Simulation summary

MoCo7 (P-6m2) | DFT (r2SCAN) (remark: doubtful; another spin order may be lower) | net moment per formula unit: 9.72 μB
TiMnCsOF5 (Imma, #74) | r²SCAN+U | net moment per formula unit: 0.00 μB
VSbOF5 (I4mm) | r²SCAN+U | net moment per formula unit: 1.00 μB
V2Pd (Fmmm) | DFT (r2SCAN) | net moment per formula unit: 0.00 μB
Ti3GeN (Cmcm, #63) | r²SCAN+rVV10 | net moment per formula unit: 0.00 μB
Sn2CoFe (P21, #4) | DFT-PBEsol (remark: another spin order may be lower) | net moment per formula unit: 1.31 μB
Ag3AsSe4 (Pmn21, #31) | DFT (r2SCAN) | net moment per formula unit: 0.00 μB
GaZn3AgS5 (P1, #1) | DFT (r2SCAN) | net moment per formula unit: 0.00 μB
NiPtCo (P3m1, #156) | DFT-PBEsol (remark: another spin order may be lower) | net moment per formula unit: 2.77 μB
AlMgF5 (C2/c, #15) | DFT (r2SCAN) | net moment per formula unit: 0.00 μB
La2Re3O9 (Imma) | hybrid DFT (HSE06) | net moment per formula unit: 0.00 μB
LiAlTe2 (lithium aluminum ditelluride) (I-42d, #122) | DFT (r2SCAN) | net moment per formula unit: 0.00 μB